## rock-salt BaO
DFT-LDA results
unit cell volume (Z = 4): 162.6 Å³

## CsMg4SbBi2 in P4/mmm
MACE-MPA-0+D3(BJ) (machine-learned potential) results
unit cell volume (8 atoms): 254.2 Å³

## lead gallium niobium oxide (Pb2GaNbO6) in Amm2
r2SCAN meta-GGA results
unit cell volume (20 atoms): 257.4 Å³

## NbRu7 in P-6m2
DFT (PBEsol) results
unit cell volume (8 atoms): 110.6 Å³